Calculated properties

Calculations on Li replacing Mg in magnesium orthotellurate (#146) (Wyckoff position 3a at (0, 0, 0.49), chemical potentials most favourable to the defect) with r²SCAN with HSE06 band edges (remark: further charges may be stable) yield a formation energy (EF = Eg/2) of 0.83 eV.
With r²SCAN+rVV10, we obtain for P4/mmm TaRu(101) deposited on R-3c LaAlO3(11-20) (remark: this method failed a lab check: work of separation) a work of separation of 2.68 J/m².
Calculations on SrHgCd (P-6m2) with r²SCAN yield an unscreened plasma frequency of 4.81 eV, a √⟨v_F²⟩ of 6.38 ×10⁵ m/s, a λ × ρ0 of 14.9 ×10⁻¹⁶ Ω m², a ħω_p,min of 4.77 eV, a largest principal value of ωp of 4.82 eV and a best-axis ρλ of 14.4 ×10⁻¹⁶ Ω m².
With LDA, we obtain for PbSnHg2Se4 (#160) a mean density of states in a window of roughly ±0.2 eV centred on EF of 0.195 states/eV per atom.
With BLYP, we obtain for WCo (Pmma) an atomic volume of 14 Å3/atom.
Calculations on zinc blende ZnS (#216) with r²SCAN+rVV10 yield a pressure coefficient of the mean refractive index of 0.53 10⁻³ per GPa, a maximum stress-optic coefficient of 18.83 per TPa, a highest AO figure of merit for longitudinal acoustic waves of 2.00 10⁻¹⁵ s³/kg and a highest value of the Brillouin figure n⁷p²/(ρv) of 75.7 10⁻⁹ m² s/kg.
With SevenNet-l3i5 (machine-learned potential), we obtain for YW4Cu3O12 (#204) an atomic volume of 12 Å3/atom.
Calculations on Ca2RuOsO6 (#11) with r²SCAN yield a Ca-3d N(EF) per eV per Ca atom of 0.011, a Ru-4d N(EF) per eV per Ru atom of 0.53, an Os-5d N(EF) per eV per Os atom of 0.26 and an O-2p N(EF) per eV per O atom of 0.049.
With r²SCAN, we obtain for ScNbFeSiGe (Cm) a theoretical density of 6.271 g/cc, a mean NN distance of 2.430 Å, a lattice parameter a of 9.931 Å, a b of 3.806 Å, a cell length c of 9.325 Å and a conventional unit cell angle β of 117.8 deg.
With r²SCAN, we obtain for TaMnB3 (Cmcm) a bulk elastic modulus of 266 GPa.
Calculations on Fr3Sb2Br9 (#164) with r²SCAN+rVV10 shifted to the HSE06 gap yield a refractive index at 589 nm (E ⊥ c) of 2.43 and a refractive index for 589 nm light polarised parallel to the c-axis of 2.44.
Calculations on Sc2Ge (#194) with LDA yield a mean density of states in a window of roughly ±0.2 eV centred on EF of 1.389 states/eV per atom.
Calculations on Zr6ZnBi2 (P-62m) with r²SCAN yield an E_f of -0.4 eV/atom.
Calculations on electrons in SrAlB3O7 (Cmme) with HSE06 with spin–orbit coupling yield a thermopower at 300 K for a doping level of 1e+18 cm⁻³ of -455 μV/K, a thermopower at 300 K for a doping level of 1e+19 cm⁻³ of -261 μV/K, a thermopower at 300 K for a doping level of 1e+20 cm⁻³ of -98 μV/K and a thermopower at 300 K for a doping level of 1e+21 cm⁻³ of -32 μV/K.
Calculations on AgInSnS4 (#74) with r²SCAN yield a nearest-neighbour Ag–S distance of 2.49 Å, a nearest-neighbour Sn–S distance of 2.56 Å and a nearest-neighbour In–S distance of 2.62 Å.
With r²SCAN, we obtain for Nb4Co2C (Fd-3m) a density of electronic states at εF of 0.72 per eV per atom.
With HSE06 with spin–orbit coupling, we obtain for p-type carriers in thallium hexafluoroarsenate (#148) a thermopower at 600 K for a doping level of 1e+18 cm⁻³ of 830 μV/K, a thermopower at 600 K for a doping level of 1e+19 cm⁻³ of 632 μV/K, a thermopower at 600 K for a doping level of 1e+20 cm⁻³ of 433 μV/K and a thermopower at 600 K for a doping level of 1e+21 cm⁻³ of 234 μV/K.
Calculations on plutonium(IV) selenite (#14) with r²SCAN yield a hole eff. mass (b direction) of 6.2 m0, a valence-band hole effective mass at an angle of 5° to the reciprocal axis c* of 7.6 m0 and a hole effective mass at 5° from the a axis of 17 m0.
Calculations on Si on B's site in BaBi2B4O10 (P21/c) (site 4e at 0.22 0.58 0.33) with r²SCAN with HSE06 band edges yield a luminescence band width at 300 K for capture of a hole by the defect with charge 0 of 0.67 eV.
Calculations on the hexagonal manganese antimonide(0001) surface (terminated by a half layer of Sb, with Mn beneath) with r²SCAN yield an E_vac − EF of 4.8 eV.
Calculations on ZrWO4 (#141) with r²SCAN+U yield a magnetic ordering temperature in the mean-field approximation of 61 K and a Curie–Weiss temperature of 60 K.
With r²SCAN+rVV10, we obtain for Mo2N(001) covered by Os(0001) a work of separation of 4.27 J/m², a W_adh (upper limit 2 × metal surface energy) of 4.27 J/m², an angle of contact of 80.2 deg and an interface distance d_int of 2.20 Å.
Calculations on Sr2UMgO6 (Fm-3m) with r²SCAN (remark: without LO-TO splitting) yield an ω_max(Γ) of 805 cm⁻¹.
Calculations on RbLiZnH4 (P21/m) with HSE yield a theoretical Eg^dir of 5.36 eV and a theoretical band gap in the presence of spin-orbit coupling of 5.26 eV.
With HSE06 with spin–orbit coupling, we obtain for mobile electrons in ZrPtSi (#62) a thermopower at 300 K for a doping level of 1e+18 cm⁻³ of -20 μV/K, a thermopower at 300 K for a doping level of 1e+19 cm⁻³ of -22 μV/K, a thermopower at 300 K for a doping level of 1e+20 cm⁻³ of -32 μV/K and a thermopower at 300 K for a doping level of 1e+21 cm⁻³ of -21 μV/K.
With HSE06 with spin–orbit coupling, we obtain for p-type carriers in NbO2I (#62) a thermopower at 600 K for a doping level of 1e+18 cm⁻³ of 683 μV/K, a thermopower at 600 K for a doping level of 1e+19 cm⁻³ of 485 μV/K, a thermopower at 600 K for a doping level of 1e+20 cm⁻³ of 290 μV/K and a thermopower at 600 K for a doping level of 1e+21 cm⁻³ of 114 μV/K.
Calculations on silicon diselenide (#164) ((0001) in-plane biaxial strain of +2.25%, no out-of-plane cell relaxation) with rVV10 yield a theoretical band gap of 0.3 eV. Measurements on unstrained SiSe2 (phase not stated) find a band gap of 2.4 eV.
Calculations on Zr4CoRh3 (#6) with r²SCAN yield a cobalt electric field gradient (Vzz) of 2.61 ×10²¹ V/m², a Co quadrupolar asymmetry parameter ηQ of 0.56, a magnitude of e²qQ/h at the Co site of 26.5 MHz and a Co NQR frequency ν_NQR (highest line) of 5.50 MHz.
Calculations on Ti3Fe2Zn (#123) (under 7.5 GPa) with HSE yield a frequency of the lowest Γ-point optical mode (negative values denote imaginary frequencies) of 125.4 cm⁻¹.
Calculations on ZrTaNb2 (#225) with TM yield a mean density of states in a window of roughly ±0.2 eV centred on EF of 1.656 states/eV per atom and a Fermi velocity averaged over the Fermi surface of 4.428 10⁵ m/s.
With r²SCAN, we obtain for La2Ru2Sn (#15) a bulk elastic modulus of 89 GPa.
With r²SCAN+rVV10, we obtain for C7H7IO2 (P21) an energy above the convex hull of 245 meV/atom, a cohesive energy Ec of 4.75 eV/atom, a theoretical density of 2.28 g/cc and a DFT+SOC formation energy of -0.196 eV/atom.